BEEF-vdW predicts that MoSn4C5 in P3m1, #156 has a reflectance (589 nm) of 33.74 %, a refractive index at a wavelength of 589 nm of 3.503, a k at 589 nm of 0.932, a refractive index at a wavelength of 193 nm of 1.967 and a k at 193 nm of 2.388.

DFT-r2SCAN gives Pt2Ni3B2 in C2/m, #12 (under 4.5 GPa) a reflectance (589 nm) of 59.28 %, a refractive index at a wavelength of 589 nm of 2.564, a k at 589 nm of 3.533, a refractive index at a wavelength of 193 nm of 1.860 and a k at 193 nm of 1.667.

DFT-PBEsol predicts that Cd4S3Te in Cm has a reflectance (589 nm) of 23.88 %, a refractive index at a wavelength of 589 nm of 2.873, a k at 589 nm of 0.310, a refractive index at a wavelength of 193 nm of 1.840 and a k at 193 nm of 1.685.

DFT-r2SCAN gives Co2CuIn in P4/mmm, #123 a reflectance (589 nm) of 48.59 %, a refractive index at a wavelength of 589 nm of 2.635, a k at 589 nm of 2.700, a refractive index at a wavelength of 193 nm of 1.287 and a k at 193 nm of 2.110.